DFT results

FeNb4Ta in C2/m; r2SCAN+rVV10 (remark: doubtful: it includes the strain energy of another functional's geometry); Ta5Fe–Nb5Fe mixing energy (C2/m endmembers as reference) 14.76 meV per atom